DFT results

Within DFT-HSE06, As4Se3O4 [Amm2] is found to have a conventional cell volume of 369.5 Å³ and a number of formula units Z of 2.
Pt3Se4Te4Ti [P3m1, trigonal] was studied in PBE+D3(BJ), where its conventional cell volume equals 267.1 Å³ and its number of atoms in the cell equals 12.
CuIn2PSe2 [I-4m2] was studied in SevenNet-0 (machine-learned potential), where its conventional cell volume equals 308.4 Å³ and its number of formula units Z equals 2.
dicopper antimonide [P4/nmm, tetragonal] was studied in revPBE, where its conventional cell volume (6 atoms) equals 102.3 Å³.
Within BEEF-vdW, Be3Al2Si6O18 [P6/mcc] is found to have a conventional cell volume (Z = 2) of 695.4 Å³.
AlAs2B3NP [Cm, monoclinic] was studied in PET-MAD-S 1.6 (machine-learned potential), where its conventional cell volume (16 atoms) equals 203.2 Å³.
Ga5N6Sc [R3, rhombohedral] was studied in MACE-MPA-0+D3(BJ) (machine-learned potential), where its conventional cell volume (hexagonal axes) equals 422.4 Å³ and its number of atoms in the cell equals 36.
Fe5Ga2Si [I4/mmm, tetragonal] was studied in DFT-r2SCAN, where its conventional cell volume (16 atoms) equals 195.7 Å³.